DFT results

LaMg2Ni9 (R-3m) / r2SCAN + spin-orbit coupling / orbital moment μ_L of La for spins parallel to the c axis -0.004 Bohr magnetons